Computed values

defect chalcopyrite cadmium thiogallate in I-4, No. 82 | DD-RSH-CAM with spin-orbit coupling | computed bandgap: 3.9 eV; vs lab value: band gap 3.44 eV (defect chalcopyrite, 298 K)
CdBrF in Imma, No. 74 | HSE06 | computed bandgap: 3.5 eV
LaTh2 in P4/nmm | PBEsol | computed bandgap: 0.0 eV
Cs3(HF2)2I in Amm2 | DD-r2SCANH with spin-orbit coupling | computed bandgap: 6.3 eV